Simulation summary

We ran PET-OMat-S (machine-learned potential) on orthorhombic Cs3VO2S2 in Imm2 and found that its unit cell volume is 573.8 Å³ and its number of atoms in the cell is 16.
We ran r2SCAN meta-GGA on hexagonal TiNi7 in P-6m2 and found that its unit cell volume is 87.68 Å³ and its number of atoms in the cell is 8.
We ran r2SCAN+U on MnCrI5 in I-4 and found that its unit cell volume is 501.8 Å³ and its number of atoms in the cell is 14.
When monoclinic TmV31C31H in C2/m is calculated with r2SCAN meta-GGA, the unit cell volume is 1161 Å³, the number of atoms in the cell is 128 and the volume per atom is 9.070 Å³.
We ran r2SCAN+U on monoclinic CuMnF4 in C2/m and found that its unit cell volume is 138.4 Å³ and its number of formula units Z is 2.
When orthorhombic NbMo5PtAl in Pmm2 is calculated with PET-MAD-S 1.6 (machine-learned potential), the unit cell volume (8 atoms) is 125.0 Å³.
We ran GGA-PBEsol on orthorhombic VNiAs in Pnma and found that its unit cell volume (Z = 4) is 151.0 Å³.
We ran r2SCAN+rVV10 on triclinic RuAu3P3 in P-1 and found that its unit cell volume (Z = 8) is 912.2 Å³.